{"formula": "As2Te2Se", "sg": "R-3m", "xc": "r²SCAN with spin–orbit coupling", "remark": "The undoped crystal's own electrons and holes change the coefficient by 10 μV/K or more up to 10¹⁸ per cm³ at 600 K and up to 10¹⁹ at 900 K, and the second set's often at heavier doping and lower temperature too. Those values, of which some even have their sign reversed, hang on the gap, and on giving electrons and holes the same relaxation time. r2SCAN usually makes a gap too narrow. HSE06 gives these bands a gap of 0.61 eV", "intrinsic σ/τ along the a axis at 300 K [×10¹⁸ per Ω m s]": 0.00058, "intrinsic σ/τ along the a axis at 900 K [×10¹⁸ per Ω m s]": 1.1, "conductivity-to-relaxation-time ratio (undoped, c direction, 300 K) [×10¹⁸ per Ω m s]": 0.00021, "conductivity-to-relaxation-time ratio (undoped, c direction, 600 K) [×10¹⁸ per Ω m s]": 0.046, "conductivity-to-relaxation-time ratio (undoped, c direction, 900 K) [×10¹⁸ per Ω m s]": 0.43}